As measured, HgI2 (Cmc21) has a band gap of 2.39 eV (β). HSE06 with spin-orbit coupling predicts that mercuric iodide (HgI2) (Cmc2_1) has a HSE06 single-axis weight of the spin polarisation at the bottom of the conduction band of 77 %, a CB-edge spin splitting Δc from HSE06 of 11 meV, a HSE06 band-gap energy (SOC included) of 2.38 eV, a HSE06 spin splitting at the valence band maximum of 4 meV, a linear spin-splitting coefficient at the conduction band minimum (HSE06) of 0.21 eV Å and an overall uniaxial spin fraction at the conduction band minimum in HSE06 of 77 %.

HSE06 with spin-orbit coupling gives half-Heusler YPdSb (F-43m) a HSE06 single-axis weight of the spin polarisation at the bottom of the conduction band of 50 %, a CB-edge spin splitting Δc from HSE06 of 4 meV, a HSE06 band-gap energy (SOC included) of 0.34 eV, a HSE06 spin splitting at the valence band maximum of 1 meV, a spin-orbit split-off energy ΔSO (HSE06) of 0.360 eV and a linear spin-splitting coefficient at the conduction band minimum (HSE06) of 0.21 eV Å.

HSE06 with spin-orbit coupling predicts that GaHgAgTe3 (C222_1) has a HSE06 single-axis weight of the spin polarisation at the bottom of the conduction band of 72 %, a CB-edge spin splitting Δc from HSE06 of 0.000 meV, a HSE06 band-gap energy (SOC included) of 0.66 eV, a HSE06 share of the spin texture along one axis near the VBM of 53 %, a HSE06 spin splitting at the valence band maximum of 0.000 meV and a spin-orbit split-off energy ΔSO (HSE06) of 0.861 eV.

HSE06 with spin-orbit coupling gives Tl2Se3P2F12 (P1) a HSE06 single-axis weight of the spin polarisation at the bottom of the conduction band of 100 %, an overall uniaxial spin fraction at the conduction band minimum in HSE06 of 100 %, a HSE06 VBM valley splitting of 0.000 meV and an Eg^dir − Eg (HSE06+SOC) of 0.10 eV.

HSE06 with spin-orbit coupling gives ZrTe3Cl6 (P2) a HSE06 single-axis weight of the spin polarisation at the bottom of the conduction band of 74 %, a CB-edge spin splitting Δc from HSE06 of 84 meV, a HSE06 band-gap energy (SOC included) of 1.83 eV, a HSE06 share of the spin texture along one axis near the VBM of 91 %, a HSE06 spin splitting at the valence band maximum of 82 meV and a linear spin-splitting coefficient at the conduction band minimum (HSE06) of 0.49 eV Å.